DFT (r2SCAN) predicts that Ge1 In2 La6 [No. 189] has a volume of the unit cell (9 atoms) of 300.0 Å³.
r2SCAN0 gives Al2 Fe3 Si4 [No. 63] a volume of the unit cell (Z = 4) of 453.2 Å³.
GFN1-xTB (tight binding) gives zinc-blende SiGe [No. 216] a unit cell volume of 185.2 Å³ and a number of atoms in the cell of 8.
SevenNet-l3i5 (machine-learned potential) predicts that ferroelectric lithium metatantalate [No. 161] has a unit cell volume (hexagonal axes) of 327.4 Å³ and a number of formula units Z of 6.
DFT (r2SCAN) gives Hf8 N9 Rb1 [No. 164] a conventional cell volume (18 atoms) of 225.4 Å³.
DFT (r2SCAN) gives Co6 Ga1 Mn5 [No. 65] a conventional cell volume of 274.1 Å³ and a number of atoms in the cell of 24.
DFT (r2SCAN) gives Co1 Ge1 La1 N1 [No. 129] a unit-cell volume (Z = 2) of 126.8 Å³.
PET-OMat-S+D3(BJ) (machine-learned potential) predicts that H1 I2 Lu1 [No. 194] has a volume of the conventional unit cell (Z = 2) of 196.7 Å³ and a volume per atom of 24.59 Å³.
r2SCAN+rVV10 gives Li2BeF4 (dilithium tetrafluoroberyllate) [No. 62] a cell volume of 248.6 Å³ and a number of atoms in the cell of 28.
PET-OMAD-S (machine-learned potential) gives Ag2 Ge1 S3 [No. 9] a unit cell volume of 516.0 Å³ and a number of formula units Z of 4.
CHGNet 0.3.0 (machine-learned potential) predicts that HfTiO4 (hafnium titanate) [No. 113] has a unit cell volume (12 atoms) of 140.0 Å³ and a volume per atom of 11.67 Å³.
DFT-PBEsol predicts that body-centered cubic elemental tantalum has a conventional cell volume (2 atoms) of 35.33 Å³ and a volume per atom of 17.67 Å³.